DFT results

Q: What does r2SCAN give for intermetallic Ca₂Pt₃ (Cmce)?
A: The unit cell volume (20 atoms) is 421.2 Å³ and the volume per atom is 21.06 Å³.